Calculated properties

| compound | symmetry | method | result |
|---|---|---|---|
| Sr₂CaZn₄Ga₃ | P-4m2 | r2SCAN | per-atom electron population of the occupied Zn(3d) states 10; centroid of the occupied Zn 3d PDOS (E_F = 0) -7.42 eV; per-atom electron population of the occupied Ga(4s) states 1.6; centroid of the occupied Ga 4s PDOS (E_F = 0) -6.08 eV; per-atom electron population of the occupied Ga(4p) states 3.4; centroid of the occupied Ga 4p PDOS (E_F = 0) -2.00 eV |
| La₂Ni₄AuSn₃ | P-4m2 | r2SCAN | per-atom electron population of the occupied Au(5d) states 9.6; centroid of the occupied Au 5d PDOS (E_F = 0) -4.81 eV; per-atom electron population of the occupied Sn(5s) states 1.4; centroid of the occupied Sn 5s PDOS (E_F = 0) -7.76 eV; per-atom electron population of the occupied Sn(5p) states 3.0; centroid of the occupied Sn 5p PDOS (E_F = 0) -2.77 eV |
| Sr₈PdPtAu₂ | P2/m | r2SCAN | per-atom electron population of the occupied Pd(4d) states 9.8; centroid of the occupied Pd 4d PDOS (E_F = 0) -2.80 eV; per-atom electron population of the occupied Pt(5d) states 9.6; centroid of the occupied Pt 5d PDOS (E_F = 0) -2.92 eV; per-atom electron population of the occupied Au(5d) states 9.9; centroid of the occupied Au 5d PDOS (E_F = 0) -4.83 eV |
| Ce2VCdAs2O2 | P-4m2 | r2SCAN | per-atom electron population of the occupied Ce(5d) states 1.4; centroid of the occupied Ce 5d PDOS (E_F = 0) -4.76 eV; per-atom electron population of the occupied Ce(4f) states 1.2; per-atom electron population of the occupied V(3d) states 3.9; centroid of the occupied V 3d PDOS (E_F = 0) -1.50 eV |
| MgRhIn₂ | Cmcm | r2SCAN | per-atom electron population of the occupied Rh(4d) states 8.6; centroid of the occupied Rh 4d PDOS (E_F = 0) -2.27 eV; per-atom electron population of the occupied In(5s) states 1.2; centroid of the occupied In 5s PDOS (E_F = 0) -5.89 eV; per-atom electron population of the occupied In(5p) states 2.3; centroid of the occupied In 5p PDOS (E_F = 0) -3.27 eV |
| Y₂Ga₃Si₂ | C2/m | r2SCAN | per-atom electron population of the occupied Si(3p) states 2.8; centroid of the occupied Si 3p PDOS (E_F = 0) -3.62 eV |
| LaNi2SbAs | P4/nmm | r2SCAN | per-atom electron population of the occupied La(5d) states 2.3; centroid of the occupied La 5d PDOS (E_F = 0) -3.01 eV; per-atom electron population of the occupied La(4f) states 0.2; centroid of the occupied La 4f PDOS (E_F = 0) -1.93 eV; per-atom electron population of the occupied Ni(3d) states 8.9; centroid of the occupied Ni 3d PDOS (E_F = 0) -1.97 eV |
| Au₄Zn₂Ga | Cmcm | r2SCAN | per-atom electron population of the occupied Au(5d) states 9.7; centroid of the occupied Au 5d PDOS (E_F = 0) -4.88 eV; per-atom electron population of the occupied Zn(3d) states 10; centroid of the occupied Zn 3d PDOS (E_F = 0) -7.79 eV; per-atom electron population of the occupied Ga(4s) states 1.5; centroid of the occupied Ga 4s PDOS (E_F = 0) -6.36 eV |